Task: estimate the HSE06 result for PtBaS6 (P-1).
Answer: computed band gap Eg 2.3 eV

Task: estimate the r2SCAN result for K4TiO4 (P-1).
Answer: computed band gap Eg 3.8 eV

Task: estimate the HSE06 result for C3H3NOS2 (P21/c).
Answer: computed band gap Eg 3.4 eV

Q: What does HSE06 give for MnLaN2 (Pmmn)?
A: The computed band gap Eg is 1.1 eV.

Measurements on unstrained CoAl (Pm-3m) find a band gap of 0 eV (metallic, no gap).
Task: estimate the AM05 result for B2 cobalt monoaluminide ((111) in-plane biaxial strain of +3%).
Answer: computed band gap Eg 0.0 eV

Task: estimate the HSE06 result for AlInScN3 (P3m1) (uniaxial strain ∥ [0001]: +1.2%).
Answer: computed band gap Eg 1.9 eV

Q: What does r2SCAN give for La2SH4 (R-3m) (constrained to the Ac2SH4 lattice)?
A: The computed band gap Eg is 2.4 eV.

Q: What does HSE06 give for NiMgO2 (I41/amd) ((001) in-plane biaxial strain of +2%) (remark: not the ground state)?
A: The computed band gap Eg is 3.6 eV.

Task: estimate the HSE06 result for the (1 0 0) surface of Si7C (I-42m) (5.2 Å thin film).
Answer: computed band gap Eg 0.4 eV

Q: What does r²SCAN+rVV10 give for RbTlCl2F2 (Cmcm)?
A: The computed band gap Eg is 2.6 eV.

Q: What does HSE06 give for Na2TiTeO6 (R3)?
A: The computed band gap Eg is 4.5 eV.

Task: estimate the r2SCAN result for Zn2HgSSe2 (P3m1).
Answer: computed band gap Eg 0.5 eV